First-principles data

Br1 Ca8 P5 (#82) by HSE06 => theoretical bandgap energy 2.45 eV